{"formula": "TiCoSi", "sg": "P-62m, No. 189", "xc": "PBEsol+DMFT", "Sommerfeld coefficient γ [mJ/(mol K²)]": 7.449}